Simulation summary

Formula & Space group & Functional & Result \\
\hline
Hf16AgC12S8 & R-3m, #166 & DFT (r2SCAN) & conventional cell volume (hexagonal axes, 111 atoms) 1749 Å³ \\
Y3ZrAl8 & R3m, #160 & DFT (r2SCAN) & volume of the conventional unit cell (hexagonal axes, 36 atoms) 701.6 Å³ \\
cadmium metatantalate & Imm2, #44 & r2SCAN+rVV10 & volume of the unit cell 229.2 Å³; number of atoms in the cell 18 \\
AgInTe2O8 & C2/m, #12 & MACE-MPA-0 (machine-learned potential) & unit cell volume 415.7 Å³; number of formula units Z 2 \\
Mg2Os4Si5 & Ibam, #72 & DFT (r2SCAN) & cell volume V 625.7 Å³; number of formula units Z 4 \\
Lu2Si2O7 & C2/m & DFT (r2SCAN) & volume of the unit cell 275.8 Å³; number of formula units Z 2; volume per atom 12.54 Å³ \\
RbHTe & Pmc21, #26 & r2SCAN+rVV10 & volume of the unit cell (6 atoms) 175.7 Å³ \\
LaAgSb2 & P4/nmm, #129 & r2SCAN+rVV10 & conventional cell volume (Z = 2) 211.4 Å³ \\
cubic potassium tantalate & - & rev-vdW-DF2 & volume of the conventional unit cell 64.20 Å³; number of atoms in the cell 5; volume per atom 12.84 Å³ \\
B3 titanium carbide & - & PET-OMat-S+D3(BJ) (machine-learned potential) & unit cell volume (8 atoms) 103.5 Å³ \\
VNbO4 & P21/c, #14 & DFT (PBE) & conventional cell volume 122.6 Å³; number of formula units Z 2 \\
Ti4PbC3 & P63/mmc, #194 & DFT (r2SCAN) & unit cell volume (Z = 2) 204.5 Å³ \\
SnMoO5 & P21/m, #11 & rev-vdW-DF2 & volume of the unit cell 177.1 Å³; number of formula units Z 2 \\
Ca3TaO6 & C2/m, #12 & MACE-MPA-0 (machine-learned potential) & cell volume V (20 atoms) 282.2 Å³; volume per atom 14.11 Å³ \\
KSc2NbO6 & C2/m, #12 & MACE-MPA-0 (machine-learned potential) & unit cell volume 521.5 Å³; number of formula units Z 4 \\
Ag8V7PoF48 & C2/m, #12 & DFT (r2SCAN) & cell volume V 1956 Å³; number of formula units Z 2 \\
MgCdCu2O4 & R3m, #160 & DFT (PBEsol) & unit cell volume (hexagonal axes) 297.8 Å³; number of atoms in the cell 24; volume per atom 12.41 Å³ \\
V3Si4Ge2 & C2, #5 & DFT (PBEsol) & cell volume 236.3 Å³; number of atoms in the cell 18 \\
Mg2ZnO3 & Cmc21, #36 & DFT (PBEsol) & unit cell volume 284.6 Å³; number of formula units Z 4 \\
Mg2TiSnO6 & R-3, #148 & DFT (r2SCAN) & unit-cell volume (hexagonal axes) 645.6 Å³; number of formula units Z 6 \\
Ba2BeP2 & Ibam, #72 & r2SCAN+rVV10 & volume of the unit cell 528.8 Å³; number of formula units Z 4 \\
NiPdGe2 & Pmn21, #31 & PET-OMat-S (machine-learned potential) & cell volume 121.8 Å³; number of atoms in the cell 8 \\
Ba3MgTe4 & Pm-3m, #221 & SCAN+rVV10 & volume of the unit cell 321.2 Å³; number of atoms in the cell 8 \\
elpasolite K2NaAlH6 & - & PET-OMat-S (machine-learned potential) & cell volume 536.2 Å³; number of atoms in the cell 40 \\
Rh2CuPb & Fm-3m, #225 & HSEsol+SOC & cell volume V 236.4 Å³; number of atoms in the cell 16 \\
Au2CdSiSe2Te2 & Fmm2 & PBEsol0 & unit-cell volume (32 atoms) 864.3 Å³ \\
Cs2Cu2Cd2Se3S & Cm, #8 & DFT (r2SCAN) & cell volume (20 atoms) 587.7 Å³ \\
TaZn3 & Pm-3m, #221 & PET-OMat-S (machine-learned potential) & conventional cell volume (4 atoms) 60.55 Å³ \\
YNi2C2 & Pm & DFT (r2SCAN) & cell volume V (Z = 7) 424.2 Å³ \\
LaPt3Cu2 & P6/mmm & DFT (r2SCAN) & volume of the conventional unit cell 104.0 Å³; number of atoms in the cell 6; volume per atom 17.33 Å³ \\
MgCd2Se3 & P-3m1, #164 & PET-OMat-S (machine-learned potential) & unit cell volume 137.0 Å³; number of atoms in the cell 6 \\
BePt2O5 & Cmcm, #63 & hybrid DFT (HSE06) & cell volume V 340.8 Å³; number of formula units Z 4 \\